DFT results

Within r²SCAN, Fe<sub>3</sub>UB<sub>2</sub> in P6/mmm, No. 191 is found to have a PDOS(E<sub>F</sub>) of uranium 6d orbitals per eV per atom of U of 0.18, a PDOS(E<sub>F</sub>) of uranium 5f orbitals per eV per atom of U of 0.77, a PDOS(E<sub>F</sub>) of iron 3d orbitals per eV per atom of Fe of 0.83 and a PDOS(E<sub>F</sub>) of boron 2p orbitals per eV per atom of B of 0.11.